Within DFT (r2SCAN), PtSrSeO6 (P312) is found to have an in-plane (ab) electron effective mass of 1.5 mₑ and a conduction-band effective mass along c of 9.7 mₑ. Within DFT (r2SCAN), Au2RuMg8 (Immm) is found to have a modulus of rigidity of 33.1 GPa, an E-modulus of 85.6 GPa, a Poisson's coefficient ν of 0.29, a D_calc of 5.57 g/cm³, a modulus of hydrostatic compression of 68.0 GPa and a Ranganathan–Ostoja-Starzewski anisotropy index of 1.6. Within DFT (r2SCAN), Mg4CaGe3 (P4/mmm) is found to have a calculated band-gap energy of 0.00 eV. A (011) slab of PtIrY2Si4 (Amm2) (terminated by Y over Si and Ir) was studied in DFT (r2SCAN), where its WF equals 3.35 eV. Within DFT (r2SCAN), Ti4CrRh3 (P4/mmm) is found to have a Cr magnetic moment of 1.23 μ_B. Ba2OS (R-3m) was studied in r²SCAN+rVV10, where its magnetic moment per atom equals 0.00 Bohr magnetons per atom. Within DFT (r2SCAN), AlZnPt2Co2Hf2 (P-4m2) (remark: metallic, and in good metals electrons carry most of the heat) is found to have a bulk-to-shear modulus ratio of 2.55, a longitudinal sound velocity vL of 4.57 km/s, a transverse sound velocity of 2.32 km/s, a Debye velocity of 2.60 km/s, a Debye temperature (ΘD) of 313 K and a minimum lattice thermal conductivity of 0.83 W/m-K. Within DFT (r2SCAN), phenacite (beryllium orthosilicate) (temperature: 300) is found to have a c-axis lattice thermal conductivity at room temperature from the Boltzmann transport equation with r2SCAN of 80.79 W/m-K. Within DFT (r2SCAN), Pt6Zn8Ga (R-3) is found to have an intensity reflection coefficient at 450 nm of 59 %, an intensity reflection coefficient at 550 nm of 54 %, an intensity reflection coefficient at 633 nm of 65 % and an intensity reflection coefficient at 650 nm of 69 %. Within r²SCAN+U+rVV10, Ti2InCl8 (C2/m) is found to have a calculated direct band gap of 0.22 eV. Arsenic on the germanium site (AsGe) in cristobalite-like germanium(IV) selenide (I-42d) was studied in hybrid DFT (HSE06), where its (0/+1) defect level above the top of the valence band equals 1.23 eV, its (0/+1) defect level below the bottom of the conduction band equals 1.23 eV, its (-1/0) defect level above the top of the valence band equals 1.28 eV and its (-1/0) defect level below the bottom of the conduction band equals 1.18 eV. Within DFT (r2SCAN), a (01-18) slab of Bi3NiY2La2S (R3m) (remark: on the Ni side of (01−18), next to Ni) is found to have a H2 dissociated-state energy with the fragments next to each other (r2SCAN meta-GGA) of -0.65 eV. Bi2OS2 (Cmc21) was studied in DFT (r2SCAN), where its Fröhlich polaron constant α of conduction electrons equals 1.15, its polaron binding energy for electrons equals 40 meV, its effective mass of the electron polaron equals 0.52 mₑ, its αh equals 1.36, its hole polaron binding energy equals 48 meV and its polaronic hole mass equals 0.82 mₑ. Within DFT (r2SCAN), Zr6C2N (P42/mnm) is found to have a (ρλ)_max (worst transport axis) of 15.6 ×10⁻¹⁶ Ω m². Within DFT (r2SCAN), BiTaTi2 (P4/mmm) is found to have a C11 of 210 GPa, a C12 of 104 GPa, a C13 of 79.8 GPa, a C33 of 234 GPa, a C44 of 71.8 GPa and a C66 of 69.2 GPa. A (112) slab of tetragonal potassium hydrogen fluoride (terminated by F over K2H2F2) was studied in DFT (r2SCAN), where its surface energy equals 0.25 J/m2.